DFT results

crystal	symmetry	system	lab value	functional	remark	static dielectric constant
Na3H2F	P-3m1, No. 164	-	-	DFT-r2SCAN	-	6.9
Pr4NS3Cl3	P63mc, No. 186	-	-	DFT-r2SCAN	-	14.7
KH2PO3S	Cm, No. 8	(001)-plane biaxial strain: +3%	-	DFT-PBEsol	-	7.2
FeZnCa2Si4O12	C2, No. 5	-	-	r²SCAN+U and HSE06	-	9.2
NbAlBa2O6	P4/mmm, No. 123	-	-	DFT-PBEsol	doubtful	208.3
ZnLiRbO2	P3m1, No. 156	-	-	DFT-PBEsol	-	10.5
geikielite (TiMgO3)	R-3, No. 148	-2.4% uniaxial deformation along [1-100]	unstrained TiMgO3 (R-3): static permittivity 17 (ceramic, at 5 GHz)	DFT-r2SCAN	-	17.5
Cs2TeO3	P321, No. 150	-	-	r²SCAN and r²SCAN+rVV10	-	7.5